Calculated properties

When Co₅Si (P4/mmm) is calculated with rVV10, the density of states within about 0.2 eV of the Fermi energy is 1.032 states/eV per atom, the spin polarization P close to the Fermi level is -61.86 % and the maximum spin magnetic moment on a single atom is 1.680 μB.

When a slab cut parallel to the (100) plane of Ir₈Rh (thickness ≈ 8 Å, indexed as {110} in the underlying cubic cell, Au substituted for the outermost Ir) is calculated with r2SCAN, the density of states within about 0.2 eV of the Fermi energy is 1.188 states/eV per atom.